| Formula | Space group | Method | Remark | Result |
|---|---|---|---|---|
| Co2CrMn5Mo4 | C2/m, monoclinic | r2SCAN | - | unit-cell volume (24 atoms) 290.4 Å³; volume per atom 12.10 Å³ |
| ε-Ti2N | P42/mnm | HSE06 | - | volume of the conventional unit cell (Z = 2) 72.42 Å³; volume per atom 12.07 Å³ |
| NbAuIn | P63/mmc | AM05 | - | volume of the conventional unit cell 110.0 Å³; number of atoms in the cell 6 |
| LuNaO2 | R-3m, rhombohedral | r2SCAN | - | cell volume V (hexagonal axes, Z = 3) 156.7 Å³ |
| VTaHfC2 | C2, monoclinic | r2SCAN+D3(BJ) | - | unit cell volume (10 atoms) 128.5 Å³ |
| AgCuAu6Sc4 | I4mm, tetragonal | vdW-DF3-opt2 | - | unit-cell volume 427.8 Å³; number of atoms in the cell 24; volume per atom 17.82 Å³ |
| InZr4Lu | Cmmm, orthorhombic | r2SCAN+SOC | - | unit-cell volume (Z = 2) 284.8 Å³; volume per atom 23.73 Å³ |
| ZnSnS2 | R3m, rhombohedral | rev-vdW-DF2 | - | unit cell volume (hexagonal axes, 12 atoms) 295.6 Å³ |
| CsHoCoSe3 | Cmcm | r2SCAN+rVV10 | - | unit cell volume (24 atoms) 692.9 Å³ |
| Cd2SnSeTe2 | Imm2, orthorhombic | PBE | - | unit cell volume 339.3 Å³; number of atoms in the cell 12 |
| weberite-type TaLa3O7 | - | PBEsol | - | unit cell volume 645.3 Å³; number of atoms in the cell 44; volume per atom 14.67 Å³ |
| B2 PdMn | - | PBE | not the ground state | unit cell volume (2 atoms) 30.45 Å³ |
| n = 2 Ruddlesden–Popper Ti2Sr3O7 | - | r2SCAN+D3(BJ)-ATM | - | cell volume (Z = 2) 307.5 Å³ |
| AlGaP2 | P-4m2, tetragonal | optB88-vdW | - | conventional cell volume (4 atoms) 83.66 Å³ |
| GdNaGe28Te6Se24 | P1, triclinic | r2SCAN | - | unit cell volume 1501 Å³; number of atoms in the cell 60 |
| Gd2Te3 (gadolinium(III) telluride) | Pnma, orthorhombic | r2SCAN | - | volume of the conventional unit cell 627.2 Å³; number of atoms in the cell 20 |